{"compound": "EuLiS2", "space_group": "R-3m", "method": "PBEsol", "f-electron excitation energy to the unoccupied bands in the Hubbard-I approximation [eV]": 7.5}
{"compound": "EuIO", "space_group": "P4/nmm", "method": "PBEsol", "f-electron excitation energy to the unoccupied bands in the Hubbard-I approximation [eV]": 8.3}
{"compound": "Bi3Yb4", "space_group": "I-43d", "method": "PBEsol", "f-electron excitation energy to the unoccupied bands in the Hubbard-I approximation [eV]": 0.9}
{"compound": "MoSm6Te2", "space_group": "P-62m", "method": "PBEsol", "f-electron excitation energy to the unoccupied bands in the Hubbard-I approximation [eV]": 5.3}
{"compound": "NpNi5", "space_group": "P6/mmm", "method": "PBEsol", "f-electron excitation energy to the unoccupied bands in the Hubbard-I approximation [eV]": 4.3}
{"compound": "Sr2YbTaO6", "space_group": "P21/c", "method": "PBEsol", "f-electron excitation energy to the unoccupied bands in the Hubbard-I approximation [eV]": 6.8}
{"compound": "EuO7P2Rb", "space_group": "R3m", "method": "PBEsol", "f-electron excitation energy to the unoccupied bands in the Hubbard-I approximation [eV]": 8.9}
{"compound": "Al2SmZn2", "space_group": "I4/mmm", "method": "PBEsol", "f-electron excitation energy to the unoccupied bands in the Hubbard-I approximation [eV]": 5.6}
{"compound": "CeNiSi", "space_group": "I4_1md", "method": "PBEsol", "f-electron excitation energy to the unoccupied bands in the Hubbard-I approximation [eV]": 1.0}
{"compound": "Br2Yb", "space_group": "Pbcn", "method": "PBEsol", "f-electron excitation energy to the unoccupied bands in the Hubbard-I approximation [eV]": 2.5}